Calculated properties

When PrNdO$_2$Br$_2$ [P4mm, no. 99] is calculated with r2SCAN+rVV10, the electron band mass is 0.50 m_0. We ran r2SCAN on Ti$_4$NiAl$_{11}$ [P4mm, no. 99] and found that its V/N is 15.2 Å³ per atom. We ran r2SCAN on PbAl2Si2O8 [C2/c] and found that its density of states effective mass for electrons is 1.1 m_0, its effective DOS N$_c$ (T = 300 K) is 3e+19 cm^-3, its energy separation to the next conduction band is 0.06 eV, its effective mass of holes is 11 m_0, its m$_{dh}$* is 10 m_0 and its valence band effective density of states N$_v$ at 300 K is 8.3e+20 cm^-3. We ran r2SCAN shifted to the HSE06 gap on BaLa$_2$PtO$_5$ [P4/mbm, no. 127] and found that its direct optical absorption onset E$_{onset}$ at 1 μm⁻¹ is 4.00 eV, its calculated absorption onset relative to the band gap is 0.33 eV, its direct optical absorption onset E$_{onset}$ at 10 μm⁻¹ is 4.13 eV, its direct-transition absorption coefficient α(589 nm) is 0.00 per μm and its limiting efficiency of a 0.5-micrometre-thick solar cell based on the direct absorption spectrum is 0.0 %. We ran r2SCAN on MgZn$_3$S$_4$ [Pmm2, no. 25] and found that its unit-cell edge length a is 3.853 Å, its cell length b is 7.719 Å and its c-axis length is 5.460 Å. When Sc3ZrNi [C2/m] is calculated with r2SCAN, the site-resolved magnetic moment (Ni) is 0.08 μB. When La$_5$Pb$_3$Se [P6$_3$/mcm, no. 193] is calculated with r2SCAN, the shortest La–Se bond length is 3.03 Å and the shortest La–Pb bond length is 3.36 Å. We ran r2SCAN on In$_8$Bi [I4/mmm, no. 139] and found that its orbital-resolved DOS at E$_F$ for In 5s (eV⁻¹ per In atom) is 0.12, its orbital-resolved DOS at E$_F$ for In 5p (eV⁻¹ per In atom) is 0.31, its orbital-resolved DOS at E$_F$ for Bi 6s (eV⁻¹ per Bi atom) is 0.062 and its orbital-resolved DOS at E$_F$ for Bi 6p (eV⁻¹ per Bi atom) is 0.45. When a Sn-for-In substitution (SnIn) in a sheet of InS (1 out of 18) is calculated with HSE06, the electron affinity χ is 4.48 eV. We ran r2SCAN on Sr$_2$MgPt$_2$ [Immm, no. 71] and found that its bare conduction-electron plasma energy E$_p$ is 4.60 eV, its smallest eigenvalue of the unscreened plasma frequency tensor is 3.59 eV, its lowest volume plasmon energy E$_p$ is 6.74 eV, its plasmonic quality factor −ε$_1$/ε$_2$ at 633 nm is 0.29, its solar absorptance of an opaque sample is 46 % and its visible light transmission (VLT) through a 10 nm film is 45 %. We ran r2SCAN on ZnSb2 [Pbca] and found that its V/N is 31.0 Å³ per atom. When BaCaBi [I4/mmm, no. 139] is calculated with r2SCAN+rVV10, the ε$_1$ at 633 nm is 11 and the imaginary part of the relative permittivity at 633 nm is 6.8. When a Ni-for-Zn substitution (NiZn) in ZnIn$_2$S$_2$Se$_2$ [P1, no. 1] (1 out of 5) is calculated with PBEsol, the total spin moment per cell is 2 μB and the largest local spin magnetic moment μ$_{spin}$ is 1.105 μB. When PdNi$_2$Tl [P4/mmm, no. 123] is calculated with HSE06 (remark: doubtful), the frequency of the lowest Γ-point optical mode (negative values denote imaginary frequencies) is 83.75 cm-1. When LiS [P6$_3$/mmc, no. 194] ((0001)-plane biaxial strain: +3%) is calculated with LDA, the electron band mass is 0.55 m_0. When Nb$_2$PdCu [P4/mmm, no. 123] is calculated with r2SCAN, the compression modulus is 188 GPa. We ran r2SCAN+rVV10 on a film of platinum diselenide (0001) on bismuth oxysulfide (110) and found that its smallest cross-interface atomic separation is 3.32 Å and its interface dipole potential is 0.33 eV. When Mn3FeNb8O24 [P2] is calculated with r2SCAN+U, the average net Bader charge per Mn atom is 1.63 e, the average net Bader charge per Fe atom is 1.57 e, the average net Bader charge per Nb atom is 2.84 e and the average net Bader charge per O atom is -1.22 e. We ran r2SCAN on CaAuZn$_2$Al [Imm2, no. 44] and found that its orbital-resolved DOS at E$_F$ for Ca 3d (eV⁻¹ per Ca atom) is 0.53, its orbital-resolved DOS at E$_F$ for Au 5d (eV⁻¹ per Au atom) is 0.090, its orbital-resolved DOS at E$_F$ for Zn 3d (eV⁻¹ per Zn atom) is 0.011 and its orbital-resolved DOS at E$_F$ for Al 3p (eV⁻¹ per Al atom) is 0.69. We ran r2SCAN+rVV10 on Sr5Si2P6 [Pbam] (at 300 K) and found that its κ$_L$ along a in a single 100 nm grain is 1.6 W m⁻¹ K⁻¹, its κ$_L$ along b in a single 100 nm grain is 1.4 W m⁻¹ K⁻¹ and its lattice thermal conductivity along the c axis within a single 100 nm grain is 4.2 W m⁻¹ K⁻¹. We ran r2SCAN on Ni2Si3 [P63/mmc] and found that its compression modulus is 173 GPa. When holes in MgWO4 [P2/c] is calculated with HSE06 + spin-orbit coupling, the S at carrier concentration 1e+18 cm⁻³ and T = 300 K is 608 μV K⁻¹, the S at carrier concentration 1e+19 cm⁻³ and T = 300 K is 411 μV K⁻¹, the S at carrier concentration 1e+20 cm⁻³ and T = 300 K is 224 μV K⁻¹ and the S at carrier concentration 1e+21 cm⁻³ and T = 300 K is 104 μV K⁻¹. When Zn$_2$BiN [Pnma, no. 62] (ISPIN = 1) is calculated with r2SCAN+rVV10, the E$_{form}$ is 0.09 eV per atom. We ran r2SCAN+rVV10 with HSE06 band edges on the lanthanum monoselenide (100)/lanthanum oxyorthosilicate (010) interface (remark: this method failed a lab check: a barrier's change between two metals on one substrate) and found that its n-type SBH is 1.06 eV and its p-type SBH is 5.18 eV. We ran r2SCAN+rVV10 on La$_2$NiSb [Pnma, no. 62] and found that its absolute value of the nuclear quadrupole coupling constant of antimony is 59.9 MHz and its highest ν$_{NQR}$(Sb) is 16.5 MHz. When Sr$_3$Au$_6$Sn$_2$Si [P-3m1, no. 164] is calculated with r2SCAN, the Au 5d electron count per atom (filled states) is 9.7, the Au 5d-band center vs. E$_F$ (occupied states) is -4.85 eV, the Sn 5s electron count per atom (filled states) is 1.7, the Sn 5s-band center vs. E$_F$ (occupied states) is -7.08 eV, the Sn 5p electron count per atom (filled states) is 3.2 and the Sn 5p-band center vs. E$_F$ (occupied states) is -2.30 eV. We ran r2SCAN on Ca$_3$Sn$_2$O$_7$ [Cmc2$_1$, no. 36] and found that its rms vibrational amplitude of O in the a direction at 298 K is 0.084 Å, its O rms displacement from equilibrium along b, ⟨u_b²⟩^(1/2), at 298 K is 0.084 Å and its r.m.s. amplitude of thermal vibration of O along the c-axis at T = 298 K is 0.084 Å. When a Ni-for-Zn substitution (NiZn) in ZnAlAsSe [R3m, no. 160] is calculated with r2SCAN with HSE06 band edges, the trap level E$_t$ − E$_v$ (0/−) is 1.44 eV and the trap depth E$_c$ − E$_t$ (0/−) is 0.98 eV. When C16H12O5S [P-1] is calculated with r2SCAN+rVV10, the mean atoms-in-molecules (AIM) basin volume for C is 10.1 Å^3, the mean atoms-in-molecules (AIM) basin volume for H is 6.4 Å^3, the mean atoms-in-molecules (AIM) basin volume for O is 15.9 Å^3 and the mean atoms-in-molecules (AIM) basin volume for S is 6.8 Å^3. When CsKSeO$_3$ [P-3m1, no. 164] is calculated with r2SCAN, the convex hull distance ΔE$_{hull}$ is 0.0 meV/atom, the E$_{coh}$ is 3.71 eV per atom and the mass per unit volume is 3.92 g/cc. When DyOsB$_4$ [Pbam, no. 55] is calculated with r2SCAN, the bare conduction-electron plasma energy E$_p$ is 3.00 eV, the smallest eigenvalue of the unscreened plasma frequency tensor is 2.68 eV, the lowest volume plasmon energy E$_p$ is 21.59 eV, the solar absorptance of an opaque sample is 55 %, the visible light transmission (VLT) through a 10 nm film is 34 % and the hyperbolic window width is 0.00 eV. We ran r2SCAN+rVV10 on Cs$_3$NdHo$_2$Se$_6$ [C2/m, no. 12] and found that its valence-band separation E$_{v1}$ − E$_{v2}$ is 0.00 eV.